LiGaSTe in Aem2, #39
functional: PET-OMat-S (machine-learned potential)
volume of the conventional unit cell: 815.4 Å³
number of atoms in the cell: 32
volume per atom: 25.48 Å³

Cs2Li2Cd2Se3S in C2, #5
functional: r2SCAN meta-GGA
volume of the conventional unit cell: 561.9 Å³
number of formula units Z: 2

FeInGe2O7 in C2, #5
functional: r2SCAN+U
volume of the conventional unit cell (22 atoms): 268.4 Å³
volume per atom: 12.20 Å³

SrAg2SiTe3Se in P1, #1
functional: MACE-MPA-0+D3(BJ) (machine-learned potential)
volume of the conventional unit cell (8 atoms): 217.5 Å³

CsAu (caesium auride) in Pm-3m, #221
functional: DFT (PBEsol)
volume of the conventional unit cell: 71.47 Å³
number of atoms in the cell: 2

MnRh6Cd3In2 in Cmmm
functional: r2SCAN meta-GGA
volume of the conventional unit cell (24 atoms): 385.8 Å³

CdZn5Te6 in P3m1
functional: PET-OMAD-S (machine-learned potential)
volume of the conventional unit cell (12 atoms): 348.2 Å³

RhZn4 in I4/m, #87
functional: r2SCAN meta-GGA
volume of the conventional unit cell (10 atoms): 136.1 Å³